According to r²SCAN+U, Ca2MnWO6 (R3) has a computed band gap of the nonpolar reference structure of 2.19 eV.
At the r²SCAN+rVV10 level, Sr14Sn3P12 (#146) shows a computed band gap of the nonpolar reference structure of 1.15 eV.
According to r2SCAN, Eu2Si5N8 (#31) has a computed band gap of the nonpolar reference structure of 0.33 eV.